{"compound": "CuPO₃", "space_group": "P4₂/mnm, #136", "method": "MACE-MPA-0 (machine-learned potential)", "cell volume (20 atoms) [Å³]": 295.8}
{"compound": "Al", "method": "RPBE", "cell volume (4 atoms) [Å³]": 66.97}
{"compound": "CsLi₄Pb₂Cl₁₃", "space_group": "P-1, #2", "method": "r2SCAN", "cell volume [Å³]": 510.8, "number of atoms in the cell": 20}
{"compound": "Na₃LuSb₂F₁₂", "space_group": "P3, #143", "method": "r2SCAN", "cell volume (18 atoms) [Å³]": 231.3}
{"compound": "Si2ON2", "space_group": "Cmc21", "method": "r2SCANh", "cell volume [Å³]": 236.0, "number of formula units Z": 4, "volume per atom [Å³]": 11.80}
{"compound": "GeIBr", "space_group": "Pnma, #62", "method": "r2SCAN+rVV10", "cell volume [Å³]": 388.7, "number of atoms in the cell": 12}
{"compound": "MgO", "method": "HSE06", "cell volume (8 atoms) [Å³]": 74.16}
{"compound": "ordered Sn₀.₂Ge₀.₈S₀.₈Te₀.₂", "space_group": "R3m, #160", "method": "PBEsol", "cell volume (hexagonal axes) [Å³]": 645.0, "number of atoms in the cell": 30, "volume per atom [Å³]": 21.50}
{"compound": "FeCrO₃", "space_group": "R-3, #148", "method": "r2SCAN+U", "cell volume (hexagonal axes) [Å³]": 298.2, "number of formula units Z": 6}
{"compound": "CdPSeS₂", "space_group": "C2/m, #12", "method": "PET-OMAD-S+D3(BJ) (machine-learned potential)", "cell volume [Å³]": 426.8, "number of atoms in the cell": 20}
{"compound": "Ba₂CaS₃", "space_group": "P-3m1, #164", "method": "PET-OMat-S (machine-learned potential)", "cell volume (Z = 1) [Å³]": 180.0, "volume per atom [Å³]": 30.00}
{"compound": "ordered Hf₀.₄Zr₀.₆C", "space_group": "C2/m, #12", "method": "r2SCAN", "cell volume [Å³]": 256.8, "number of atoms in the cell": 20, "volume per atom [Å³]": 12.84}